Calculated properties

* HfFe (space group Pm-3m): DFT (r2SCAN) compression modulus 157 GPa